We ran DFT-PBEsol on BaCaIn2Pd3PtTl2 (space group Pm) and found that its density is 9.37 g/cm³, its energy above competing phases is 93 meV/atom and its states at Fermi level is 0.52 per eV per atom.